1. monoclinic PdAu2Sb4 in C2/m, monoclinic: r²SCAN plasma frequency 5.22 eV, RMS Fermi velocity 7.20 ×10⁵ m/s, product of resistivity and mean free path 14.1 ×10⁻¹⁶ Ω m², minimum plasma energy ħω_p 4.19 eV, ωp,max 5.77 eV, ρλ product along the best axis 12.1 ×10⁻¹⁶ Ω m²
2. monoclinic La4Mg3Fe2 in P2/m, monoclinic: r²SCAN plasma frequency 2.21 eV, RMS Fermi velocity 2.54 ×10⁵ m/s, product of resistivity and mean free path 27.3 ×10⁻¹⁶ Ω m², minimum plasma energy ħω_p 1.92 eV, ωp,max 2.42 eV, ρλ product along the best axis 22.9 ×10⁻¹⁶ Ω m²